| Formula | Space group | Theory | Unit cell volume (Z = 1) [Å³] |
|---|---|---|---|
| C₁₈H₁₂N₄ | P1̄ | r2SCAN+D3(BJ) | 357.7 |